Computed values

Formula & Space group & Theory & Valence-band spin splitting [meV] & Valence-band spin-splitting coefficient α [eV Å] & SOC-induced conduction-band spin splitting [meV] & Conduction-band spin-splitting coefficient α [eV Å] \\
\hline
zirconia & P4/n, No. 85 & r²SCAN + SOC & 0.00 & 0.00 & 0.00 & 0.00 \\
O$_{9}$Ta$_{2}$Zn$_{4}$ & P$\bar{3}$c1, No. 165 & r²SCAN + SOC & 0.00 & 0.00 & 0.00 & 0.00 \\